Task: estimate the r²SCAN shifted to the HSE06 gap result for CaNaAs (Pnma).
Answer: refractive index at 589 nm (along a) 3.37, refractive index at 589 nm (along b) 3.46 and refractive index at 589 nm (along c) 3.52

Task: estimate the r²SCAN shifted to the HSE06 gap result for Tb2PmLi3Se6 (C2/m).
Answer: refractive index at 589 nm (perpendicular to the ab plane) 2.56, refractive index at 589 nm (along a) 2.71 and refractive index at 589 nm (along b) 2.71

Q: What does r²SCAN+rVV10 shifted to the HSE06 gap give for MgSrBr4 (P2/m)?
A: The refractive index at 589 nm (nearly perpendicular to the bc plane) is 1.79, the refractive index at 589 nm (along b) is 1.83 and the refractive index at 589 nm (at 7° from c) is 1.84.

Task: estimate the r²SCAN shifted to the HSE06 gap result for Al2Ag2Se3S (C2).
Answer: refractive index at 589 nm (at 8° from a) 2.49, refractive index at 589 nm (nearly perpendicular to the ab plane) 2.55 and refractive index at 589 nm (along b) 2.56